First-principles data

- cubic Ag1 In1 Y1 Zn1 in #216: r2SCAN cell volume V 325.6 Å³, number of atoms in the cell 16
- monoclinic Au1 V1 in #11: MACE-MPA-0 (machine-learned potential) (remark: doubtful) cell volume V (Z = 2) 62.98 Å³